Computed values

| Crystal | Symmetry | System | Functional | Remark | Result |
|---|---|---|---|---|---|
| silicon monotelluride (SiTe) | Cmc2_1 | mobile electrons | HSE06 with spin–orbit coupling | - | Seebeck coefficient at 600 K (doping 1e+18 per cm³) -506 μV/K; Seebeck coefficient at 600 K (doping 1e+19 per cm³) -310 μV/K; Seebeck coefficient at 600 K (doping 1e+20 per cm³) -130 μV/K; Seebeck coefficient at 600 K (doping 1e+21 per cm³) -57 μV/K |
| Ba2 O1 Sb2 Zn2 | P6_3/mmc | p-type conduction | HSE06 with spin–orbit coupling | - | Seebeck coefficient at 600 K (doping 1e+18 per cm³) 416 μV/K; Seebeck coefficient at 600 K (doping 1e+19 per cm³) 233 μV/K; Seebeck coefficient at 600 K (doping 1e+20 per cm³) 110 μV/K |
| Ba1 P4 Pd2 | I4/mmm | p-type conduction | r2SCAN with spin–orbit coupling | The undoped crystal's own electrons and holes change the coefficient by 10 μV/K or more up to 10²¹ per cm³ at 300 K, up to 10²¹ at 600 K and up to 10²¹ at 900 K, and the second set's often at heavier doping and lower temperature too. Those values hang on the overlap, and on giving electrons and holes the same relaxation time. r2SCAN can close a real gap. HSE06 gives these bands no gap | Seebeck coefficient at 600 K (doping 1e+18 per cm³) 32 μV/K; Seebeck coefficient at 600 K (doping 1e+19 per cm³) 32 μV/K; Seebeck coefficient at 600 K (doping 1e+20 per cm³) 33 μV/K; Seebeck coefficient at 600 K (doping 1e+21 per cm³) 31 μV/K |
| Lu1 O4 Y1 | Cm | mobile electrons | r2SCAN with spin–orbit coupling | - | Seebeck coefficient at 600 K (doping 1e+18 per cm³) -816 μV/K; Seebeck coefficient at 600 K (doping 1e+19 per cm³) -618 μV/K; Seebeck coefficient at 600 K (doping 1e+20 per cm³) -419 μV/K; Seebeck coefficient at 600 K (doping 1e+21 per cm³) -219 μV/K |
| N10 Si7 Sr1 | Pc | p-type conduction | r2SCAN with spin–orbit coupling | - | Seebeck coefficient at 600 K (doping 1e+18 per cm³) 724 μV/K; Seebeck coefficient at 600 K (doping 1e+19 per cm³) 526 μV/K; Seebeck coefficient at 600 K (doping 1e+20 per cm³) 329 μV/K; Seebeck coefficient at 600 K (doping 1e+21 per cm³) 141 μV/K |
| NbNiTe5 | Cmcm | holes | r2SCAN with spin–orbit coupling | The undoped crystal's own electrons and holes change the coefficient by 10 μV/K or more up to 10²¹ per cm³ at 300 K, up to 10²¹ at 600 K and up to 10²¹ at 900 K, and the second set's often at heavier doping and lower temperature too. Those values, of which some even have their sign reversed, hang on the overlap, and on giving electrons and holes the same relaxation time. r2SCAN can close a real gap. HSE06 gives these bands no gap | Seebeck coefficient at 600 K (doping 1e+18 per cm³) 0 μV/K; Seebeck coefficient at 600 K (doping 1e+19 per cm³) 0 μV/K; Seebeck coefficient at 600 K (doping 1e+20 per cm³) -1 μV/K; Seebeck coefficient at 600 K (doping 1e+21 per cm³) -1 μV/K |
| Cs2 H4 Pt1 | P4_2/mnm | p-type conduction | HSE06 with spin–orbit coupling | The holes are so heavy that they may hop rather than move in bands, which the calculation assumes | Seebeck coefficient at 600 K (doping 1e+18 per cm³) 812 μV/K; Seebeck coefficient at 600 K (doping 1e+19 per cm³) 613 μV/K; Seebeck coefficient at 600 K (doping 1e+20 per cm³) 415 μV/K; Seebeck coefficient at 600 K (doping 1e+21 per cm³) 212 μV/K |
| Al3 O7 P1 | R3m | p-type conduction | HSE06 with spin–orbit coupling | - | Seebeck coefficient at 600 K (doping 1e+18 per cm³) 813 μV/K; Seebeck coefficient at 600 K (doping 1e+19 per cm³) 615 μV/K; Seebeck coefficient at 600 K (doping 1e+20 per cm³) 417 μV/K; Seebeck coefficient at 600 K (doping 1e+21 per cm³) 223 μV/K |